First-principles data

Zn3Ir2La3 (Cmcm, #63) | r²SCAN, with independent particles | film's extinction coefficient k at 365 nm 2.80 | film's refractive index n at 365 nm 2.20
AuAg4Cu3Li16Sb8 (P-4m2, #115) | r²SCAN+rVV10 with the gap of HSE06, with independent particles | film's extinction coefficient k at 365 nm 2.29 | film's refractive index n at 365 nm 4.05